## Sc6Mg2O [Fm-3m]
PBEsol results
cell volume (Z = 4): 730.1 Å³
volume per atom: 20.28 Å³

## orthorhombic Ca3GeIn2 [Cmmm]
r2SCAN results
volume of the unit cell: 320.6 Å³
number of formula units Z: 2

## tetragonal OsSb5Ti10 [I422]
r2SCAN results
cell volume (32 atoms): 581.1 Å³

## orthorhombic BiCaKO5Sr [Imm2]
HSE06 results
volume of the unit cell: 290.7 Å³
number of atoms in the cell: 18
volume per atom: 16.15 Å³

## cubic AgAlHfPd [F-43m]
SCAN results
cell volume V (16 atoms): 265.8 Å³

## tetragonal CoGaNi2 [P4/mmm]
SevenNet-l3i5 (machine-learned potential) results
unit-cell volume (4 atoms): 45.88 Å³

## tetragonal Al5RhZr [P4/mmm]
LDA results
unit-cell volume (7 atoms): 114.7 Å³
volume per atom: 16.38 Å³

## Hg2Sn2AsSb3 [Amm2]
SevenNet-l3i5 (machine-learned potential) results
cell volume V: 1111 Å³
number of formula units Z: 4

## orthorhombic FeSe16VW6 [Pmm2]
r²SCAN+rVV10 results
cell volume: 494.6 Å³
number of atoms in the cell: 24
volume per atom: 20.61 Å³

## monoclinic ZrGeO4 (zirconium germanate) [P2_1/c]
MACE-MPA-0+D3(BJ) (machine-learned potential) results
cell volume (12 atoms): 134.9 Å³
volume per atom: 11.24 Å³

## tetragonal Al2Ir4MnTi [P4/mmm]
r²SCAN+rVV10 results
unit-cell volume (Z = 1): 111.0 Å³

## Ba3SrPt2O9 [P-3m1]
r2SCAN results
volume of the conventional unit cell (15 atoms): 222.6 Å³

## monoclinic Ga3Ru7 [C2/m]
PBEsol results
cell volume V (20 atoms): 271.5 Å³

## C24H15F6O8SbS8 [P-1]
rVV10 results
conventional cell volume: 717.7 Å³
number of formula units Z: 1

## rhombohedral ZrN (zirconium nitride) [R3m]
CHGNet 0.3.0 (machine-learned potential) results
conventional cell volume (hexagonal axes, Z = 6): 149.7 Å³

## orthorhombic BaS3 (barium trisulfide) [Aea2]
LDA results
unit cell volume (Z = 4): 417.6 Å³